DFT results

FeV4O12 [P1] | r²SCAN+U shifted to the HSE06 gap | computed optical absorption onset relative to Eg: 0.14 eV | direct optical absorption coefficient α at λ = 589 nm: 0.00 per μm | ideal solar cell efficiency for a 0.5 μm thick absorber with direct absorption only: 6.7 %
orthorhombic Na₂PdSe₂ [Cmc2₁] | r2SCAN | electron effective mass along a: 0.25 m0 | electron effective mass along c: 1.2 m0 | effective electron mass in the b direction: 5.3 m0
rhombohedral NiRh₄Ge₂ [R-3m] | r2SCAN | spontaneous magnetization: 0.20 T | P(EF): -11 %
tetragonal La₄CoZn₃ [P4/mmm] | r2SCAN | shear modulus of elasticity: 26.5 GPa | E-modulus: 67.5 GPa | Poisson's ratio ν: 0.27 | crystal density: 6.56 g/cm3 | bulk modulus: 49.9 GPa | elastic anisotropy index Aᵁ: 0.30
monoclinic Zr₂Ru₄Ga₃ [C2/m] | r2SCAN | average QTAIM atomic volume of Zr: 12.5 Å³ | average QTAIM atomic volume of Ru: 18.4 Å³ | average QTAIM atomic volume of Ga: 13.5 Å³
monoclinic Sr₃Cu₄Zn₄ [C2/m], non-spin-polarized | r2SCAN | ΔHf: -0.11 eV atom⁻¹
tetragonal CaBiSe₂F [P4/nmm] | r²SCAN+rVV10 | average Ca vibrational frequency ωav: 172 cm⁻¹ | average Bi vibrational frequency ωav: 83 cm⁻¹ | average Se vibrational frequency ωav: 120 cm⁻¹ | average F vibrational frequency ωav: 246 cm⁻¹
orthorhombic Y₄GaSe₃ [Cmmm] | r2SCAN | free-carrier plasma energy without interband screening: 3.63 eV | minimum unscreened plasma energy over polarizations: 3.43 eV | lowest plasmon frequency: 15.93 eV | αs (opaque sample): 57 % | T_vis of a 10 nm film: 50 % | energy width ΔE of the hyperbolic window: 0.00 eV
zinc-blende Si₀.₅Ge₀.₅, complex of arsenic incorporated on the silicon sublattice and a germanium vacancy defect, ordered alloy phase | HSE06 (remark: As_Si–v_Ge(0) can rearrange into a lower defect; v_Ge(-1) can rearrange into a lower defect) | binding energy Eb ((As_Si-Vac_Ge)⁰ from As_Si⁺ + Vac_Ge⁻, > 0 is attractive): 1.29 eV
SbP3O9 [C2221] | r2SCAN | per-atom electron population of the occupied Sb(5s) states: 1.8 | Sb 5s-band center vs. VBM (occupied states): -5.15 eV | per-atom electron population of the occupied Sb(5p) states: 1.2 | Sb 5p-band center vs. VBM (occupied states): -4.85 eV | per-atom electron population of the occupied P(3p) states: 1.1 | P 3p-band center vs. VBM (occupied states): -6.12 eV
tetragonal Nb₅Mo₄Al [P4/mmm] | HSE06 | computed energy gap: 0.00 eV
Ba4Fe3Cr(SO4)8 [P-1] | r²SCAN+U | ΔHf: -2.09 eV atom⁻¹